Simulation summary

| formula | space group | method | result |
|---|---|---|---|
| InSiPS | P1, triclinic | r2SCAN+rVV10 | cell volume V (16 atoms) 365.1 Å³ |
| ordered Hf1.5Ti0.5Rh | P4mm, tetragonal | PET-OMat-S (machine-learned potential) | cell volume V 107.9 Å³; number of atoms in the cell 6 |
| Rb2K2AuICl2 | P2/m, monoclinic | DFT-PBEsol | cell volume V (8 atoms) 300.0 Å³ |
| B5N2P2As | Imm2, orthorhombic | r2SCAN+D4 | cell volume V 189.1 Å³; number of atoms in the cell 20 |